Crystal & Space group & Case & Functional & Remark & Result \\
\hline
In$_7$GeIrO$_8$ & F$\bar{4}$3m, cubic & - & r2SCAN & - & calculated least direct gap 0.85 eV; calculated band gap with spin-orbit coupling 0.71 eV \\
Mg$_2$CdHgTe$_4$ & Pm, monoclinic & - & PBEsol & - & mean electron effective mass 0.11 m_e \\
BaRhAl4Si2 & P4/mmm & - & r2SCAN & - & colour CIELAB (L*) 77; colour CIELAB (a*) -1; colour CIELAB (b*) 1; colour CIELAB (C*) 1 \\
Sr$_3$Ce(CO$_3$)$_3$(PO$_4$) & R3m, rhombohedral & - & HSE06 & - & calculated least direct gap 4.75 eV \\
Ag$_2$InAlTe$_4$ & I$\bar{4}$, tetragonal & N substitutional on Te (NTe) & DD-RSH-CAM & - & transition level above valence band (0/-1) 0.05 eV; transition level below conduction band (0/-1) 1.80 eV \\
Li$_4$CrSbO$_6$ & C2, monoclinic & - & r2SCAN+U & - & electrons per atom (filled shells, Cr 3d) 4.1; band centre from the valence band top (filled shells, Cr 3d) -1.90 eV; electrons per atom (filled shells, Sb 5s) 0.7; band centre from the valence band top (filled shells, Sb 5s) -8.30 eV; electrons per atom (filled shells, Sb 5p) 1.1; band centre from the valence band top (filled shells, Sb 5p) -5.27 eV \\
rock-salt PbSe & Fm-3m & +0.5% biaxial strain in the (110) plane & rev-vdW-DF2 & - & lowest optical phonon at the zone centre (negative if imaginary) 40.38 cm⁻¹ \\
V$_6$Mo & - & (100) thin film, slab thickness ca. 9 Å, Miller indices {332} in the underlying cubic lattice, Ti substitution at the outermost V positions & HSE06 & - & density of states within about 0.2 eV of the Fermi level 1.018 states/eV per atom \\
film of orthorhombic TiSi(001) on half-Heusler ThNiSn(110) & - & - & r2SCAN+rVV10 & this method failed a lab check: work of separation & work of separation 2.62 J/m² \\
Mn$_2$CoSi$_3$ & Cmmm, orthorhombic & +4.5% strain along [100], no Poisson relaxation & PBEsol & - & density of states within about 0.4 eV of the Fermi level 0.657 states/eV per atom; largest spin moment on one atom 1.668 μB; uniaxial stress, positive in tension 12.78 GPa \\
Sc$_2$S$_3$ & Fddd, orthorhombic & Zn substitutional on Sc (ZnSc), 16g site at (0.12, 0.12, 0.04), under growth conditions most favorable to the defect & r2SCAN with HSE06 band edges & further charges may be stable & formation energy with Fermi level at valence band top (charge +1) 1.43 eV; formation energy with Fermi level at valence band top (charge -1) 2.15 eV \\
Cs2SnTeSe2 & C2/m & - & r2SCAN+rVV10 & - & energy above hull 14 meV/atom; cohesive energy 3.18 eV/atom; density 4.35 g/cm³; formation energy with spin-orbit coupling -1.022 eV/atom \\